Simulation summary

PBEsol gives NpFe2Si2 (space group I4/mmm) a magnetic moment of 0.54 μB per atom. LDA gives FeIr7 (space group Fm-3m) (remark: not the ground state) a magnetic moment of 0.31 μB per atom. revTPSS predicts that chromium dichloride (space group Pnnm) (remark: in its own antiferromagnetic order) has a magnetic moment of 0.00 μB per atom. r²SCAN predicts that CaLuHf2N4 (space group R-3m) has a magnetic moment of 0.00 μB per atom. r²SCAN gives PaUO5 (space group C2/c) a magnetic moment of 0.00 μB per atom. r²SCAN predicts that CuPbAs (space group P4/nmm) has a magnetic moment of 0.00 μB per atom. r2SCAN+U predicts that CrSn(BO3)2 (space group P-1) has a magnetic moment of 0.00 μB per atom. r2SCAN+rVV10 predicts that Co(C4H6N8)(N3)2 (space group P-1) has a magnetic moment of 0.00 μB per atom. TM predicts that Fe3CoPt2Ni2 (space group Pmmm) has a magnetic moment of 1.53 μB per atom. r2SCAN+U+rVV10 gives Rb2CuCl3F (space group Amm2) a magnetic moment of 0.00 μB per atom. TASK predicts that CsGdS2 (space group R-3m) has a magnetic moment of 1.75 μB per atom. r2SCAN+U gives Li3Co4O8 (space group R-3m) a magnetic moment of 0.00 μB per atom.